compound	symmetry	method	remark	result
trigonal NiMnAsO6	No. 163	HSE06	-	computed electronic band gap 0.0 eV
crystalline Ta3Pt gate electrode on HfO2, with 2 interfacial O atoms per nm²	-	r²SCAN	a learned potential made the glass; this method failed its lab check	eWF 3.989 eV